Calculated properties

La$_{2}$MnTiO$_{6}$ [Fm$\bar{3}$m] was studied in LDA (remark: other calculations of this phase find no net moment), where its magnetic moment equals 1.00 μB per formula unit.

Within r2SCAN, Ge32SbSe31 [Pm-3m] is found to have a total spin moment of 0.00 μB/formula unit.

Fe3Ni2 [R-3m] was studied in r2SCAN, where its net moment equals 9.85 μB per formula unit.

Within PBE, LiBeSb [P6$_{3}$mc] is found to have a total magnetic moment per formula unit of 0.00 μB.

Within r2SCAN, PbMg(TeO3)2 [P3m1] is found to have a net moment of 0.00 μB per formula unit.

Cu$_{2}$MgO$_{4}$ [P2/c] was studied in r2SCAN+U, where its total spin moment equals 0.00 μB/formula unit.

Within r2SCAN+U+rVV10, MgMn$_{2}$Br$_{6}$ [C2/m] is found to have a net magnetic moment per formula unit of 0.00 μB.

MnSn$_{2}$Se$_{3}$ [Pnma] was studied in r2SCAN+rVV10, where its net magnetic moment equals 0.00 μB/formula unit.

CsOs$_{16}$Si$_{14}$Sb$_{2}$ [Pmn2$_{1}$] was studied in r2SCAN, where its net moment equals 0.00 μB/formula unit.

Mn$_{2}$Cu$_{3}$Ni$_{3}$ [P$\bar{4}$m2] was studied in LDA (remark: another spin order may be lower), where its total spin moment per formula unit equals 8.98 μB.

Sc$_{4}$Ge$_{4}$B$_{3}$ [R3m] was studied in r2SCAN, where its net magnetic moment equals 0.00 μB/formula unit.

Within r2SCAN+rVV10, CuWNO$_{6}$ [P$\bar{1}$] (remark: the magnetic order is undecided) is found to have a magnetic moment of 1.00 μB per formula unit.

Within PBEsol+SOC, Ni$_{6}$CoSb [P$\bar{6}$m2] (remark: another spin order may be lower) is found to have a total spin moment of 3.69 μB per formula unit.

Al(HF$_{2}$)$_{3}$ [P6$_{3}$22] was studied in PBE, where its magnetic moment equals 0.00 μB/formula unit.

Within HSE06, GdKSe2 [R-3m] (remark: other calculations of this phase find no net moment) is found to have a net magnetic moment per formula unit of 7.0 μB.

Sc$_{4}$PS$_{3}$ [Pm$\bar{3}$m] was studied in r2SCAN, where its total spin moment equals 0.00 μB per formula unit.

Sc$_{8}$ThN$_{9}$ [P$\bar{3}$1m] was studied in r2SCAN, where its total magnetic moment equals 0.00 μB/formula unit.

Within PBEsol, KTiSe$_{2}$ [C2/c] (remark: another spin order may be lower) is found to have a net magnetic moment of 1.0 μB per formula unit.

Within PBE, K$_{2}$PtP$_{2}$ [Cmcm] is found to have a total magnetic moment of 0.00 μB per formula unit.

Within r2SCAN+U, Cs$_{3}$Mo$_{4}$O$_{4}$(PO$_{4}$)$_{3}$ [P1] is found to have a magnetic moment of 4.00 μB/formula unit.

Ba2SrCo3O6 [C2] was studied in HSE06 (remark: another spin order may be lower), where its magnetic moment equals 9.0 μB/formula unit.

orthorhombic perovskite CdHfO$_{3}$ was studied in r2SCAN, where its net magnetic moment equals 0.00 μB/formula unit.

Within LDA, ScVBr$_{6}$ [P$\bar{3}$1m] (remark: another spin order may be lower) is found to have a net magnetic moment per formula unit of 2.0 μB.

Ti$_{2}$CrIr$_{2}$PdAl$_{2}$ [P$\bar{4}$m2] was studied in r2SCAN, where its magnetic moment equals 1.27 μB/formula unit.

VFeO2F2 [Pmc21] was studied in PBE+U (remark: another spin order may be lower), where its magnetic moment equals 3.0 μB per formula unit.

ZnGa4ON4 [P63mc] was studied in r2SCAN, where its magnetic moment per formula unit equals 0.00 μB.

CoMnAl$_{2}$O$_{6}$ [R3] was studied in r2SCAN+U, where its total magnetic moment equals 0.00 μB/formula unit.

hexagonal Nb$_{5}$Ge$_{3}$ was studied in r2SCAN, where its total spin moment equals 0.00 μB per formula unit.

Within PBE, PbFCl-type BaHCl is found to have a net magnetic moment per formula unit of 0.00 μB.

Within PBEsol, ThPtSi$_{3}$ [I4mm] is found to have a magnetic moment of 0.00 μB/formula unit.

VNbO$_{4}$ [Imm2] was studied in LDA (remark: another spin order may be lower), where its total spin moment equals 1.92 μB per formula unit.

Within optB88-vdW+SOC, Cu$_{3}$FeS$_{4}$ [I$\bar{4}$2m] is found to have a net moment of 2.6 μB per formula unit.